At the r2SCAN meta-GGA level, Sc5GeTe5 (C2/m, No. 12) shows a cell volume of 585.8 Å³, a number of formula units Z of 2 and a volume per atom of 26.63 Å³.
At the r2SCAN+rVV10 level, Zr3InN2 (P63/mmc, No. 194) shows a cell volume of 185.8 Å³ and a number of atoms in the cell of 12.